{"compound": "orthorhombic Sc6IrIn5", "space_group": "Immm, orthorhombic", "method": "r2SCAN", "modulus of rigidity [GPa]": 36.9, "Young's modulus [GPa]": 95.7, "Poisson's ratio σ": 0.30, "mass density [g/cm3]": 6.74, "bulk modulus (K) [GPa]": 77.6}
{"compound": "ZrTiZnGa", "space_group": "I-4m2", "method": "r2SCAN", "remark": "metallic, and in good metals electrons carry most of the heat", "electronic thermal conductivity from the Wiedemann–Franz law at room temperature [W/mK]": 18, "B/G ratio": 1.94, "longitudinal sound velocity [km/s]": 5.35, "shear wave velocity [km/s]": 2.96, "average sound speed v_avg [km/s]": 3.30, "Debye temperature [K]": 382, "minimum lattice thermal conductivity κ_min [W/mK]": 0.95}
{"compound": "monoclinic Cs2Ca2NpS6", "space_group": "C2/m, monoclinic", "method": "r2SCAN+rVV10", "average partial charge on cesium by Bader partitioning [e]": 0.82, "average partial charge on calcium by Bader partitioning [e]": 1.51, "average partial charge on neptunium by Bader partitioning [e]": 2.04, "average partial charge on sulfur by Bader partitioning [e]": -1.12}
{"compound": "In0.75Al0.125Ga0.125As/In0.4375Al0.5Ga0.0625As on In0.375Al0.625As(001)", "method": "HSE06+SOC", "conduction band offset E_c(In0.4375Al0.5Ga0.0625As) − E_c(In0.75Al0.125Ga0.125As) [eV]": 0.508, "valence band offset E_v(In0.75Al0.125Ga0.125As) − E_v(In0.4375Al0.5Ga0.0625As) [eV]": 0.303, "calculated E_g(In0.75Al0.125Ga0.125As) [eV]": 0.659, "calculated E_g(In0.4375Al0.5Ga0.0625As) [eV]": 1.47}
{"compound": "cubic La3Fe4Si4", "space_group": "I-43m, cubic", "method": "r2SCAN", "max. atomic-sphere spin moment m_s [Bohr magnetons]": 2.39, "energy of the lowest competing magnetic order relative to the lowest altermagnetic order [meV per magnetic atom]": -5.2}
{"compound": "interface of KTaxNb1−xO3 (x = 0.5) with CaHfO3, (001) orientation, at the in-plane lattice constant of LaGa0.25Sc0.75O3", "method": "a dielectric-dependent hybrid+SOC", "remark": "this method failed a lab check: barrier for electrons", "conduction band offset E_c(CaHfO3) − E_c(KTa0.5Nb0.5O3) [eV]": 3.011}
{"compound": "orthorhombic In2O3", "space_group": "Cmc21, orthorhombic", "system": "-1.5% equibiaxial strain in (001)", "measured": "unstrained In2O3 (cubic, Ia-3): density 7.18 g/cm³ (298 K)", "method": "HSE06", "cell parameter a [angstrom]": 11.00, "cell length b [angstrom]": 6.151, "unit-cell edge length c [angstrom]": 5.666, "mass density [g/cm3]": 4.808, "mean NN distance [angstrom]": 1.998, "distance from oxygen to the closest atom in its first coordination shell [angstrom]": 1.968}
{"compound": "Mg2Co3Ga", "space_group": "P63/mmc", "method": "r2SCAN", "modulus of rigidity [GPa]": 64.3, "Young's modulus [GPa]": 163, "Poisson's ratio σ": 0.27, "mass density [g/cm3]": 5.89, "bulk modulus (K) [GPa]": 117, "A_U": 0.46}
{"compound": "GaCrV2O6", "space_group": "R3", "method": "HSE06", "calculated band gap E_g [eV]": 3.00}
{"compound": "VTaMnGe", "space_group": "F-43m", "method": "SCAN", "remark": "doubtful: a missing or small moment may come from starting with too little spin, or none", "cell volume per atom [A^3/atom]": 13.7}
{"compound": "tetragonal NiPdZnGa", "space_group": "P4mm, tetragonal", "method": "r2SCAN", "Im ε_inter at ħω = 0.5 eV": 41, "Im ε_inter at ħω = 0.75 eV": 20, "Im ε_inter at ħω = 1 eV": 14, "Im ε_inter at ħω = 1.25 eV": 7.5, "Im ε_inter at ħω = 1.5 eV": 7.4, "Im ε_inter at ħω = 2 eV": 8.9}
{"compound": "trigonal Sb2Te (0001) deposited on HfO2 (100) [Pca21]", "method": "r2SCAN+rVV10", "closest atomic contact across the interface [angstrom]": 3.04, "dipole-induced potential shift at the interface [eV]": -0.56}
{"compound": "monoclinic ScHf3Pd4", "space_group": "Pm, monoclinic", "method": "r2SCAN", "C44 [GPa]": 56.1, "C55 [GPa]": 16.6, "C66 [GPa]": 45.6, "C15 [GPa]": 1.8, "C25 [GPa]": 3.2, "C35 [GPa]": 4.1}
{"compound": "tetragonal CePuAs2", "space_group": "P4/mmm, tetragonal", "method": "r2SCAN+rVV10", "Im ε_inter at ħω = 0.5 eV": 11, "Im ε_inter at ħω = 0.75 eV": 11, "Im ε_inter at ħω = 1 eV": 11, "Im ε_inter at ħω = 1.25 eV": 9.3, "Im ε_inter at ħω = 1.5 eV": 10, "Im ε_inter at ħω = 2 eV": 10}
{"compound": "hexagonal CdSe", "space_group": "P63mc, hexagonal", "system": "Se_i", "method": "r2SCAN+rVV10 with HSE06 band edges", "FWHM at room temperature of the luminescence from electron capture by a centre of charge +1 [eV]": 0.29}
{"compound": "monoclinic TiV2Se6", "space_group": "C2/m, monoclinic", "method": "r2SCAN+rVV10", "plasma frequency [eV]": 1.91, "√⟨v_F²⟩ [×10⁵ m/s]": 3.38, "figure of merit ρ_0λ [×10⁻¹⁶ Ω m²]": 57.7, "lowest free-carrier plasma energy [eV]": 0.31, "max. plasma freq. [eV]": 2.52, "ρλ product along the best axis [×10⁻¹⁶ Ω m²]": 33.0}